Simulation summary

## AuTa8 in I4/mmm
EAM (force field) results
C44: 75.62 GPa
ν (Hill average): 0.345
speed of sound (longitudinal, polycrystalline): 3.936 km s⁻¹
transverse elastic wave velocity in the polycrystal: 1.912 km s⁻¹
θ_D from elastic constants: 243.2 K

## ZrSnS2Se2 in P-3m1
PET-OMat-S+D3(BJ) (machine-learned potential) results
C44: 11.27 GPa
ν (Hill average): 0.251

## CdCa2Te3 in P-3m1
PET-MAD-S 1.6 (machine-learned potential) results
C44: 23.41 GPa
ν (Hill average): 0.289
speed of sound (longitudinal, polycrystalline): 3.756 km s⁻¹
transverse elastic wave velocity in the polycrystal: 2.044 km s⁻¹
θ_D from elastic constants: 216.1 K

## TiAs2O6Br2 in P-3
SevenNet-0+D3(BJ) (machine-learned potential) results
C44: 24.90 GPa
ν (Hill average): 0.263

## WAlGaO6 in P-31c
MACE-MPA-0 (machine-learned potential) results
C44: 77.45 GPa
ν (Hill average): 0.295
speed of sound (longitudinal, polycrystalline): 6.699 km s⁻¹
transverse elastic wave velocity in the polycrystal: 3.614 km s⁻¹
θ_D from elastic constants: 550.3 K

## Ag2IrHf in P4/mmm
PET-OMAD-S (machine-learned potential) results
C44: 64.22 GPa
ν (Hill average): 0.351
speed of sound (longitudinal, polycrystalline): 4.138 km s⁻¹
transverse elastic wave velocity in the polycrystal: 1.983 km s⁻¹
θ_D from elastic constants: 260.5 K

## Ga4Co3Fe in P4/mmm
MACE-MPA-0 (machine-learned potential) results
C44: 104.3 GPa
ν (Hill average): 0.303
speed of sound (longitudinal, polycrystalline): 5.371 km s⁻¹
transverse elastic wave velocity in the polycrystal: 2.856 km s⁻¹
θ_D from elastic constants: 414.4 K

## Na2CsPO4 in I-42m
PET-MAD-S 1.6 (machine-learned potential) results
C44: 11.53 GPa
ν (Hill average): 0.334
speed of sound (longitudinal, polycrystalline): 4.546 km s⁻¹
transverse elastic wave velocity in the polycrystal: 2.268 km s⁻¹
θ_D from elastic constants: 303.8 K

## Cu2YMg in Fm-3m
HISS results
C44: 11.52 GPa
ν (Hill average): 0.399
speed of sound (longitudinal, polycrystalline): 4.048 km s⁻¹
transverse elastic wave velocity in the polycrystal: 1.660 km s⁻¹
θ_D from elastic constants: 210.7 K